DFT results

compound, space group, functional, result
NiAu7, Fm-3m, LDA, unit cell volume 508.9 Å³; number of formula units Z 4
cubic Eu3FeO, No. 221, PBE, unit cell volume 120.5 Å³; number of atoms in the cell 5; volume per atom 24.11 Å³
trigonal BeCl2 (beryllium dichloride), No. 152, PBE, unit cell volume (9 atoms) 196.7 Å³
MgZrNi2, Fm-3m, BEEF-vdW, unit cell volume 247.6 Å³; number of atoms in the cell 16
orthorhombic Hf2Mo, No. 63, MACE-MPA-0 (machine-learned potential), cell volume V 238.1 Å³; number of formula units Z 4
trigonal Sn2Re2S7Se, No. 156, PBE+D3(BJ), unit-cell volume 239.3 Å³; number of formula units Z 1; volume per atom 19.94 Å³
pyrite-type nickel diselenide, No. 205, PBE0, cell volume 225.5 Å³; number of atoms in the cell 12; volume per atom 18.79 Å³
rhombohedral SrPtSi2, No. 166, PBEsol, volume of the conventional unit cell (hexagonal axes) 242.1 Å³; number of formula units Z 3
VTaC2, R-3m, PBEsol, "unit-cell volume (hexagonal axes, Z = 3) 119.4 Å³; volume per atom 9.948 Å³"
tetragonal SrYIn4, No. 119, PBEsol, unit cell volume 343.4 Å³; number of atoms in the cell 12
hexagonal Sr2ZnSeO6, No. 194, r2SCAN, cell volume V (20 atoms) 261.0 Å³
cubic Cu3Ga, No. 221, PET-OMAD-S (machine-learned potential), unit-cell volume 48.02 Å³; number of formula units Z 1